| Compound | Space group | Theory | Result |
|---|---|---|---|
| Mg6Ag5Ge | P2/m | DFT-r2SCAN | plasma frequency ω$_p$ 5.94 eV; r.m.s. Fermi speed 9.00 ×10⁵ m/s; product of electrical resistivity ρ and carrier mean free path λ 13.3 ×10⁻¹⁶ Ω m²; ω$_p$,min 5.40 eV; maximum plasma energy ħω_p 6.77 eV; ρ × λ (best axis) 10.5 ×10⁻¹⁶ Ω m² |
| Ba2MnScO6 | Fm-3m | r²SCAN+U | plasma frequency ω$_p$ 2.01 eV; r.m.s. Fermi speed 2.30 ×10⁵ m/s; product of electrical resistivity ρ and carrier mean free path λ 29.0 ×10⁻¹⁶ Ω m²; current spin polarization -100 % |
| CrCu7 | Fm-3m | DFT-r2SCAN | plasma frequency ω$_p$ 5.60 eV; r.m.s. Fermi speed 6.62 ×10⁵ m/s; product of electrical resistivity ρ and carrier mean free path λ 10.9 ×10⁻¹⁶ Ω m²; current spin polarization -13 % |
| Al3Si | Pm-3m | DFT-r2SCAN | plasma frequency ω$_p$ 11.97 eV; r.m.s. Fermi speed 14.5 ×10⁵ m/s; product of electrical resistivity ρ and carrier mean free path λ 5.17 ×10⁻¹⁶ Ω m² |
| rhombohedral intermetallic Y3MnCo8 | R3m | DFT-r2SCAN | plasma frequency ω$_p$ 2.85 eV; r.m.s. Fermi speed 2.44 ×10⁵ m/s; product of electrical resistivity ρ and carrier mean free path λ 17.8 ×10⁻¹⁶ Ω m²; ω$_p$,min 2.39 eV; maximum plasma energy ħω_p 3.06 eV; ρ × λ (best axis) 15.4 ×10⁻¹⁶ Ω m² |
| monoclinic Ga$_2$Sn$_3$Sr$_2$ | C2/m, no. 12 | DFT-r2SCAN | plasma frequency ω$_p$ 3.95 eV; r.m.s. Fermi speed 7.28 ×10⁵ m/s; product of electrical resistivity ρ and carrier mean free path λ 25.6 ×10⁻¹⁶ Ω m²; ω$_p$,min 2.18 eV; maximum plasma energy ħω_p 5.25 eV; ρ × λ (best axis) 16.2 ×10⁻¹⁶ Ω m² |
| tetragonal Ni$_4$Rh | I4/m, no. 87 | DFT-r2SCAN | plasma frequency ω$_p$ 5.34 eV; r.m.s. Fermi speed 3.28 ×10⁵ m/s; product of electrical resistivity ρ and carrier mean free path λ 7.03 ×10⁻¹⁶ Ω m²; ω$_p$,min 5.32 eV; maximum plasma energy ħω_p 5.35 eV; ρ × λ (best axis) 6.75 ×10⁻¹⁶ Ω m² |
| tetragonal GeRh$_2$Y | I4/mmm, no. 139 | DFT-r2SCAN | plasma frequency ω$_p$ 4.79 eV; r.m.s. Fermi speed 7.35 ×10⁵ m/s; product of electrical resistivity ρ and carrier mean free path λ 16.1 ×10⁻¹⁶ Ω m²; ω$_p$,min 2.34 eV; maximum plasma energy ħω_p 7.61 eV; ρ × λ (best axis) 6.43 ×10⁻¹⁶ Ω m² |
| orthorhombic Bi$_4$KS$_6$ | Cmcm, no. 63 | r²SCAN+rVV10 | plasma frequency ω$_p$ 2.68 eV; r.m.s. Fermi speed 6.65 ×10⁵ m/s; product of electrical resistivity ρ and carrier mean free path λ 50.2 ×10⁻¹⁶ Ω m²; ω$_p$,min 0.49 eV; maximum plasma energy ħω_p 4.34 eV; ρ × λ (best axis) 19.9 ×10⁻¹⁶ Ω m² |
| cubic LaMg$_2$Sr | Fm$\bar{3}$m, no. 225 | DFT-r2SCAN | plasma frequency ω$_p$ 3.49 eV; r.m.s. Fermi speed 4.25 ×10⁵ m/s; product of electrical resistivity ρ and carrier mean free path λ 17.8 ×10⁻¹⁶ Ω m² |
| orthorhombic Ni$_5$Zn$_3$ | Cmmm, no. 65 | DFT-r2SCAN | plasma frequency ω$_p$ 4.48 eV; r.m.s. Fermi speed 3.72 ×10⁵ m/s; product of electrical resistivity ρ and carrier mean free path λ 11.0 ×10⁻¹⁶ Ω m²; ω$_p$,min 3.99 eV; maximum plasma energy ħω_p 5.07 eV; ρ × λ (best axis) 9.09 ×10⁻¹⁶ Ω m² |
| orthorhombic PdPtV | Cmcm, no. 63 | DFT-r2SCAN | plasma frequency ω$_p$ 3.56 eV; r.m.s. Fermi speed 3.64 ×10⁵ m/s; product of electrical resistivity ρ and carrier mean free path λ 15.4 ×10⁻¹⁶ Ω m²; ω$_p$,min 2.74 eV; maximum plasma energy ħω_p 4.14 eV; ρ × λ (best axis) 11.8 ×10⁻¹⁶ Ω m² |
| Hg2In2ClF | Pmc21 | r²SCAN+rVV10 | plasma frequency ω$_p$ 1.86 eV; r.m.s. Fermi speed 6.26 ×10⁵ m/s; product of electrical resistivity ρ and carrier mean free path λ 94.9 ×10⁻¹⁶ Ω m²; ω$_p$,min 0.54 eV; maximum plasma energy ħω_p 2.81 eV; ρ × λ (best axis) 43.0 ×10⁻¹⁶ Ω m² |
| Ni7Pt5 | C2/m | DFT-r2SCAN | plasma frequency ω$_p$ 5.19 eV; r.m.s. Fermi speed 4.05 ×10⁵ m/s; product of electrical resistivity ρ and carrier mean free path λ 9.39 ×10⁻¹⁶ Ω m²; ω$_p$,min 4.11 eV; maximum plasma energy ħω_p 6.38 eV; ρ × λ (best axis) 6.16 ×10⁻¹⁶ Ω m² |
| NaAg2MnBr6 | R3 | r²SCAN+U+rVV10 | plasma frequency ω$_p$ 1.63 eV; r.m.s. Fermi speed 2.23 ×10⁵ m/s; product of electrical resistivity ρ and carrier mean free path λ 43.2 ×10⁻¹⁶ Ω m²; ω$_p$,min 1.52 eV; maximum plasma energy ħω_p 1.82 eV; ρ × λ (best axis) 37.6 ×10⁻¹⁶ Ω m² |
| monoclinic Ba$_2$PPt$_6$Sb | C2/m, no. 12 | DFT-r2SCAN | plasma frequency ω$_p$ 3.44 eV; r.m.s. Fermi speed 5.25 ×10⁵ m/s; product of electrical resistivity ρ and carrier mean free path λ 23.1 ×10⁻¹⁶ Ω m²; ω$_p$,min 3.19 eV; maximum plasma energy ħω_p 3.57 eV; ρ × λ (best axis) 21.8 ×10⁻¹⁶ Ω m² |
| Ti4Pd5Zn | P4/mmm | DFT-r2SCAN | plasma frequency ω$_p$ 4.09 eV; r.m.s. Fermi speed 3.71 ×10⁵ m/s; product of electrical resistivity ρ and carrier mean free path λ 11.8 ×10⁻¹⁶ Ω m²; ω$_p$,min 3.81 eV; maximum plasma energy ħω_p 4.23 eV; ρ × λ (best axis) 11.0 ×10⁻¹⁶ Ω m² |
| orthorhombic FLa$_4$N$_3$ | Cmmm, no. 65 | DFT-r2SCAN | plasma frequency ω$_p$ 4.22 eV; r.m.s. Fermi speed 6.19 ×10⁵ m/s; product of electrical resistivity ρ and carrier mean free path λ 17.8 ×10⁻¹⁶ Ω m²; ω$_p$,min 3.92 eV; maximum plasma energy ħω_p 4.51 eV; ρ × λ (best axis) 15.8 ×10⁻¹⁶ Ω m² |
| tetragonal Ag$_5$Br$_8$Li | I$\bar{4}$, no. 82 | r²SCAN+rVV10 | plasma frequency ω$_p$ 1.93 eV; r.m.s. Fermi speed 2.44 ×10⁵ m/s; product of electrical resistivity ρ and carrier mean free path λ 34.6 ×10⁻¹⁶ Ω m²; ω$_p$,min 1.22 eV; maximum plasma energy ħω_p 2.20 eV; ρ × λ (best axis) 26.6 ×10⁻¹⁶ Ω m² |
| YIrAl4 | Pmma | DFT-r2SCAN | plasma frequency ω$_p$ 2.57 eV; r.m.s. Fermi speed 4.24 ×10⁵ m/s; product of electrical resistivity ρ and carrier mean free path λ 36.8 ×10⁻¹⁶ Ω m²; ω$_p$,min 2.54 eV; maximum plasma energy ħω_p 2.62 eV; ρ × λ (best axis) 34.2 ×10⁻¹⁶ Ω m² |
| orthorhombic Ca$_2$Ga$_4$Mg$_3$ | Cmce, no. 64 | DFT-r2SCAN | plasma frequency ω$_p$ 3.63 eV; r.m.s. Fermi speed 5.39 ×10⁵ m/s; product of electrical resistivity ρ and carrier mean free path λ 21.7 ×10⁻¹⁶ Ω m²; ω$_p$,min 2.68 eV; maximum plasma energy ħω_p 4.69 eV; ρ × λ (best axis) 14.6 ×10⁻¹⁶ Ω m² |
| Rh2TaSi | I4/mmm | DFT-r2SCAN | plasma frequency ω$_p$ 4.47 eV; r.m.s. Fermi speed 4.40 ×10⁵ m/s; product of electrical resistivity ρ and carrier mean free path λ 12.0 ×10⁻¹⁶ Ω m²; ω$_p$,min 4.34 eV; maximum plasma energy ħω_p 4.71 eV; ρ × λ (best axis) 11.2 ×10⁻¹⁶ Ω m² |
| MgSb2 | Immm | r²SCAN+rVV10 | plasma frequency ω$_p$ 5.41 eV; r.m.s. Fermi speed 8.67 ×10⁵ m/s; product of electrical resistivity ρ and carrier mean free path λ 16.3 ×10⁻¹⁶ Ω m²; ω$_p$,min 4.84 eV; maximum plasma energy ħω_p 6.34 eV; ρ × λ (best axis) 12.6 ×10⁻¹⁶ Ω m² |
| tetragonal InMg$_{14}$Sc | P4/mmm, no. 123 | DFT-r2SCAN | plasma frequency ω$_p$ 5.33 eV; r.m.s. Fermi speed 6.78 ×10⁵ m/s; product of electrical resistivity ρ and carrier mean free path λ 12.6 ×10⁻¹⁶ Ω m²; ω$_p$,min 5.16 eV; maximum plasma energy ħω_p 5.65 eV; ρ × λ (best axis) 11.4 ×10⁻¹⁶ Ω m² |
| orthorhombic Cu$_4$Ge$_2$Y | Cmmm, no. 65 | DFT-r2SCAN | plasma frequency ω$_p$ 6.00 eV; r.m.s. Fermi speed 8.76 ×10⁵ m/s; product of electrical resistivity ρ and carrier mean free path λ 12.4 ×10⁻¹⁶ Ω m²; ω$_p$,min 5.52 eV; maximum plasma energy ħω_p 6.69 eV; ρ × λ (best axis) 10.6 ×10⁻¹⁶ Ω m² |
| tetragonal Cr$_2$CuNi$_9$ | P4/mmm, no. 123 | DFT-r2SCAN | plasma frequency ω$_p$ 3.01 eV; r.m.s. Fermi speed 2.01 ×10⁵ m/s; product of electrical resistivity ρ and carrier mean free path λ 12.7 ×10⁻¹⁶ Ω m²; ω$_p$,min 2.13 eV; maximum plasma energy ħω_p 3.36 eV; ρ × λ (best axis) 10.7 ×10⁻¹⁶ Ω m² |
| hexagonal CeGeHIr | P$\bar{6}$m2, no. 187 | DFT-r2SCAN | plasma frequency ω$_p$ 3.85 eV; r.m.s. Fermi speed 3.52 ×10⁵ m/s; product of electrical resistivity ρ and carrier mean free path λ 13.7 ×10⁻¹⁶ Ω m²; ω$_p$,min 1.59 eV; maximum plasma energy ħω_p 6.28 eV; ρ × λ (best axis) 5.80 ×10⁻¹⁶ Ω m² |
| monoclinic Au$_3$Ca$_3$In | C2/m, no. 12 | DFT-r2SCAN | plasma frequency ω$_p$ 3.48 eV; r.m.s. Fermi speed 4.88 ×10⁵ m/s; product of electrical resistivity ρ and carrier mean free path λ 21.9 ×10⁻¹⁶ Ω m²; ω$_p$,min 2.63 eV; maximum plasma energy ħω_p 4.01 eV; ρ × λ (best axis) 16.0 ×10⁻¹⁶ Ω m² |
| tetragonal Ga$_2$VZr$_2$ | P4/mbm, no. 127 | DFT-r2SCAN | plasma frequency ω$_p$ 1.55 eV; r.m.s. Fermi speed 2.49 ×10⁵ m/s; product of electrical resistivity ρ and carrier mean free path λ 55.8 ×10⁻¹⁶ Ω m²; ω$_p$,min 1.40 eV; maximum plasma energy ħω_p 1.62 eV; ρ × λ (best axis) 48.5 ×10⁻¹⁶ Ω m² |
| Ti2Rh5Sn | Pbam | DFT-r2SCAN | plasma frequency ω$_p$ 2.76 eV; r.m.s. Fermi speed 3.38 ×10⁵ m/s; product of electrical resistivity ρ and carrier mean free path λ 22.6 ×10⁻¹⁶ Ω m²; ω$_p$,min 1.92 eV; maximum plasma energy ħω_p 3.38 eV; ρ × λ (best axis) 15.1 ×10⁻¹⁶ Ω m² |
| tetragonal Al$_8$Cr$_4$Sc | I4/mmm, no. 139 | DFT-r2SCAN | plasma frequency ω$_p$ 2.23 eV; r.m.s. Fermi speed 2.98 ×10⁵ m/s; product of electrical resistivity ρ and carrier mean free path λ 31.5 ×10⁻¹⁶ Ω m²; ω$_p$,min 1.59 eV; maximum plasma energy ħω_p 2.49 eV; ρ × λ (best axis) 25.5 ×10⁻¹⁶ Ω m² |
| ScPt4In3 | I4/mmm | DFT-r2SCAN | plasma frequency ω$_p$ 5.20 eV; r.m.s. Fermi speed 8.02 ×10⁵ m/s; product of electrical resistivity ρ and carrier mean free path λ 15.1 ×10⁻¹⁶ Ω m²; ω$_p$,min 3.03 eV; maximum plasma energy ħω_p 6.00 eV; ρ × λ (best axis) 11.5 ×10⁻¹⁶ Ω m² |